Calculations on Ba<sub>2</sub>GeSe<sub>4</sub> (Pnma) with r2SCAN+rVV10 yield a unit cell volume (28 atoms) of 851.8 Å³.
With r2SCAN+SOC, we obtain for AgCu5 (P4/mmm) a unit cell volume of 74.69 Å³ and a number of atoms in the cell of 6.
With r²SCAN, we obtain for Pd7ZnP2 (I4/mmm) a unit cell volume (Z = 2) of 298.0 Å³.
With HSE06, we obtain for SrPbFeTaO6 (F-43m) (remark: not the ground state) a unit cell volume (Z = 4) of 506.0 Å³.